First-principles data

Task: estimate the r²SCAN result for Hf7TiO16 in P1.
Answer: 1D u_rms(Hf) at 298 K 0.055 Å, 1D u_rms(Ti) at 298 K 0.069 Å and 1D u_rms(O) at 298 K 0.071 Å